| compound | space group | theory | absorption cross section per unit volume of a small sphere in water from 400 to 700 nm [μm²/μm³] | absorption cross section per unit volume of a small sphere in water from 700 to 1350 nm [μm²/μm³] |
|---|---|---|---|---|
| Al2Zn2MgBa | #164 | r²SCAN | 11 | 4.7 |
| AlGa2Ni4Sc | #166 | r²SCAN | 18 | 7.8 |
| La4Sn5Ge2 | P2/m | r²SCAN | 16 | 5.5 |
| tetragonal GaNiMn2 | #119 | r²SCAN | 11 | 4.3 |
| AuMg4Sr | #51 | r²SCAN | 18 | 4.3 |
| NdRhSi3 | I4mm | r²SCAN | 12 | 4.7 |
| IrNbB3 | #63 | r²SCAN | 12 | 4.5 |
| SnGa2Sr3Si | #44 | r²SCAN | 12 | 4.5 |
| AuSrSi2 | #11 | r²SCAN | 14 | 5.3 |
| In6Mg5 | #12 | r²SCAN | 6.0 | 1.6 |
| Pd12YB4 | #204 | r²SCAN | 18 | 5.3 |
| Al16Co7Sc6 | #225 | r²SCAN | 15 | 6.3 |